First-principles data

TlBC4N4 (space group I-4m2, #119) by r²SCAN (remark: without LO-TO splitting) → highest Γ-point phonon frequency 2299 cm⁻¹
MoScCuCl7 (space group P-1, #2) by r2SCAN+rVV10 → average volume per atom 22.6 Å^3/atom
ReCsO4 (space group I4_1/a, #88) by r²SCAN → average volume per atom 21.4 Å^3/atom
TiMgRb2O4 (space group Cc, #9) by r2SCAN+rVV10 → net magnetization 0.00 Bohr magnetons per atom